First-principles data

compound  space group  functional  calculated VBM–CBM gap [eV]
ordered TiTa0.5Nb0.5  F-43m, no. 216  r²SCAN  0.00